r2SCAN predicts that Ba6Mn5OS15 (C2221) has a distance to the next valence band of its spin of 0.00 eV.